According to r2SCAN, monoclinic Hg2(OH)Cl [Cm, monoclinic] has a conventional cell volume of 210.7 Å³, a number of formula units Z of 2 and a volume per atom of 21.07 Å³.
At the PBEsol level, CdZrNi2In [Cmmm] shows a conventional cell volume (20 atoms) of 332.2 Å³.
At the r²SCAN+D3(BJ)-ATM level, rhombohedral InGaAsBi [R3m, rhombohedral] shows a conventional cell volume (hexagonal axes, Z = 3) of 357.7 Å³.
According to r²SCAN+rVV10, orthorhombic MoCu3 [Pmmm, orthorhombic] has a volume of the conventional unit cell (Z = 1) of 49.90 Å³.
At the GFN1-xTB (tight binding) level, Bi5AsSe4Te5 [P3m1] shows a volume of the unit cell of 409.3 Å³ and a number of formula units Z of 1.
At the r2SCAN level, triclinic Y4B3C4 [P-1, triclinic] shows a cell volume (11 atoms) of 153.0 Å³.
At the r2SCAN level, rhombohedral GaAl(BO3)2 [R-3, rhombohedral] shows a cell volume (hexagonal axes) of 247.2 Å³ and a number of formula units Z of 3.
At the PBEsol level, InGaAl2N4 [Amm2] shows a unit cell volume of 189.8 Å³ and a number of formula units Z of 2.
According to r2SCAN, orthorhombic YRuBe2B2 [Pbam, orthorhombic] has a volume of the conventional unit cell (24 atoms) of 268.1 Å³ and a volume per atom of 11.17 Å³.
According to SevenNet-0 (machine-learned potential), α-MoB2 [P6/mmm, hexagonal] has a unit cell volume (3 atoms) of 26.68 Å³ and a volume per atom of 8.893 Å³.
At the r²SCAN+rVV10 level, orthorhombic Na4Cd3Se5 [Pnma, orthorhombic] shows a volume of the unit cell of 1193 Å³, a number of formula units Z of 4 and a volume per atom of 24.85 Å³.
According to PBEsol, trigonal AgAuIn2 [P-3m1, trigonal] has a conventional cell volume of 88.16 Å³ and a number of atoms in the cell of 4.
At the rSCAN level, cubic MgK2ZnF6 [Fm-3m, cubic] shows a unit cell volume of 512.2 Å³ and a number of formula units Z of 4.
At the MEAM (force field) level, orthorhombic MnCoNi2 [Pmmm, orthorhombic] (remark: not the ground state) shows a cell volume of 45.27 Å³ and a number of atoms in the cell of 4.
At the r2SCAN level, tetragonal Ti8CoNi3 [P4/mmm, tetragonal] shows a cell volume of 173.2 Å³, a number of atoms in the cell of 12 and a volume per atom of 14.43 Å³.
According to PBEsol, cubic Hf4CN3 [Pm-3m, cubic] has a conventional cell volume (8 atoms) of 92.84 Å³.
At the r2SCAN level, monoclinic Pb3Sn3SeTe5 [P2/m, monoclinic] shows a volume of the unit cell (Z = 1) of 393.1 Å³ and a volume per atom of 32.76 Å³.
At the r2SCAN level, RuO2F2 [Fdd2] shows a conventional cell volume (40 atoms) of 459.6 Å³.
According to r2SCAN, fluorite PaO2 has a unit cell volume (Z = 4) of 160.7 Å³ and a volume per atom of 13.39 Å³.
At the r²SCAN+U level, monoclinic CrMoO4 [C2/m, monoclinic] shows a unit cell volume of 300.2 Å³ and a number of formula units Z of 4.
According to r2SCAN, rhombohedral Ga3O3N [R-3m, rhombohedral] has a cell volume (hexagonal axes) of 432.2 Å³ and a number of formula units Z of 6.
According to PBEsol+D3, orthorhombic CF4 [Cmc2_1, orthorhombic] has a volume of the unit cell (Z = 4) of 237.6 Å³.
At the PET-OMat (a learned potential that was trained on PBE), at its own relaxed structure and not DFT's level, rock salt SrO [Fm-3m, cubic] shows a unit cell volume of 140.8 Å³, a number of formula units Z of 4 and a volume per atom of 17.60 Å³.
According to r2SCAN, orthorhombic CdAlSbTe [Pmn2_1, orthorhombic] has a volume of the unit cell of 256.1 Å³ and a number of atoms in the cell of 8.
According to rVV10, HfPtSe2Te2 [P3m1] has a unit cell volume of 161.0 Å³ and a number of formula units Z of 1.
According to r2SCAN, antifluorite Be2B [Fm-3m, cubic] has a volume of the unit cell (12 atoms) of 95.76 Å³.
According to GAM, cubic NbNi4Co [F-43m, cubic] has a volume of the conventional unit cell of 290.3 Å³ and a number of atoms in the cell of 24.
At the r2SCAN level, tetragonal FePd2Al3 [P4/mmm, tetragonal] shows a unit-cell volume (6 atoms) of 79.50 Å³.
According to PBE, hcp Sc [P63/mmc] has a volume of the conventional unit cell of 49.28 Å³, a number of atoms in the cell of 2 and a volume per atom of 24.64 Å³.
At the r2SCAN level, orthorhombic WRuIr2 [Amm2, orthorhombic] shows a cell volume V (16 atoms) of 228.4 Å³.
According to PET-OMat-S (machine-learned potential), hexagonal Mn3Ru3AsP2 [P-6, hexagonal] has a volume of the unit cell (Z = 1) of 122.5 Å³.
At the PET-OMAD-S (machine-learned potential) level, hexagonal ZrRuSi [P-62m, hexagonal] shows a unit cell volume (Z = 3) of 140.0 Å³.